Calculated properties

| Crystal | Symmetry | Case | Method | Remark | Surface energy per unit area [J/m^2] |
|---|---|---|---|---|---|
| CaLaAgTe3 | P21/m | (001) surface, 9.5 Å film | LDA | doubtful: it includes the strain energy of another functional's geometry | 0.4 |